{"formula": "MgZnSe2", "sg": "P-4m2", "xc": "DFT (r2SCAN)", "volume of the conventional unit cell [Å³]": 97.69, "number of formula units Z": 1, "volume per atom [Å³]": 24.42}
{"formula": "GaInAsSb", "sg": "P2/m", "xc": "PET-OMAD-S (machine-learned potential)", "volume of the conventional unit cell [Å³]": 230.9, "number of formula units Z": 2}
{"formula": "OsHBr2Cl4", "sg": "C2/m", "xc": "rev-vdW-DF2", "volume of the conventional unit cell [Å³]": 387.7, "number of formula units Z": 2}
{"formula": "PbSnSTe", "sg": "Cm", "xc": "DFT-PBE", "volume of the conventional unit cell (Z = 2) [Å³]": 240.2}
{"formula": "sulvanite copper niobium sulfide", "xc": "DFT (r2SCAN)", "volume of the conventional unit cell (Z = 1) [Å³]": 165.0, "volume per atom [Å³]": 20.63}
{"formula": "HgZn2STeSe", "sg": "Cm", "xc": "MACE-MPA-0 (machine-learned potential)", "volume of the conventional unit cell (Z = 4) [Å³]": 637.3}
{"formula": "ordered Ti3In0.5Al0.5C", "sg": "P4/mmm", "xc": "DFT (r2SCAN)", "volume of the conventional unit cell (10 atoms) [Å³]": 147.9, "volume per atom [Å³]": 14.79}
{"formula": "PbSiGe2", "sg": "C2/m", "xc": "vdW-DF3-opt1", "volume of the conventional unit cell [Å³]": 413.7, "number of formula units Z": 4}
{"formula": "FePt2Ni", "sg": "Cmmm", "xc": "DFT-PBEsol", "volume of the conventional unit cell (8 atoms) [Å³]": 104.5, "volume per atom [Å³]": 13.07}
{"formula": "lithium indium selenide (LiInSe2)", "sg": "P3m1", "xc": "DFT (LDA)", "volume of the conventional unit cell (Z = 1) [Å³]": 98.55}
{"formula": "Li4MgPtS4", "sg": "C2/m", "xc": "HSEsol", "volume of the conventional unit cell (20 atoms) [Å³]": 349.4}
{"formula": "PdAgO2", "sg": "P2/m", "xc": "DFT-PBEsol", "volume of the conventional unit cell (8 atoms) [Å³]": 103.8}